Calculations on W3MoS4Se4 [P3m1] with GFN1-xTB (tight binding) yield a unit cell volume (12 atoms) of 215.7 Å³.
Calculations on Sr$_2$ZrSi$_2$O$_8$ [P4bm] with SevenNet-l3i5 (machine-learned potential) yield a unit cell volume (26 atoms) of 387.2 Å³.
With SCAN, we obtain for WC-type NbN a volume of the unit cell (Z = 1) of 21.55 Å³.
With HSE06+D3, we obtain for BiTi6S13Cl [R-3] a cell volume (hexagonal axes) of 2642 Å³ and a number of atoms in the cell of 126.
Calculations on TlBiS$_2$ [R-3m] with PET-MAD-S 1.6 (machine-learned potential) yield a unit-cell volume (hexagonal axes, Z = 3) of 328.4 Å³ and a volume per atom of 27.36 Å³.
With r2SCAN meta-GGA, we obtain for HgTl$_2$Pb$_2$ [I4/mmm] a cell volume (Z = 2) of 298.6 Å³ and a volume per atom of 29.86 Å³.
With r2SCAN meta-GGA, we obtain for Lu4PdAuCu2 [Pm] a conventional cell volume of 166.1 Å³ and a number of atoms in the cell of 8.
With DFT-LDA, we obtain for Mg3P [Pm-3m] a unit cell volume of 71.82 Å³ and a number of atoms in the cell of 4.
With r2SCAN meta-GGA, we obtain for CoZn [Fd-3m] a unit cell volume of 194.7 Å³, a number of formula units Z of 8 and a volume per atom of 12.17 Å³.
With r2SCAN+U, we obtain for Ni$_6$MoO$_9$ [R-3] a unit-cell volume (hexagonal axes, Z = 3) of 480.5 Å³.
With DFT-LDA, we obtain for CrRu$_2$Be [Fm-3m] a unit cell volume (16 atoms) of 181.5 Å³ and a volume per atom of 11.35 Å³.
With PET-MAD-S 1.6 (machine-learned potential), we obtain for Ti$_5$CN$_4$ [I4/mmm] a unit cell volume (20 atoms) of 193.7 Å³ and a volume per atom of 9.687 Å³.
Calculations on C15 ZrV$_2$ with DFT (PBEsol) yield a cell volume V (Z = 8) of 383.3 Å³ and a volume per atom of 15.97 Å³.
Calculations on Ce$_2$S$_2$Te [P-3m1] with SevenNet-0 (machine-learned potential) yield a cell volume (Z = 1) of 144.6 Å³.
With r2SCAN meta-GGA, we obtain for IrGe [Pnma] a volume of the unit cell of 125.4 Å³, a number of formula units Z of 4 and a volume per atom of 15.67 Å³.
With PET-OMATPES (a learned potential that was trained on r2SCAN), at its own relaxed structure and not DFT's, we obtain for Pd$_3$Pb [Pm-3m] a cell volume V of 67.80 Å³ and a number of formula units Z of 1.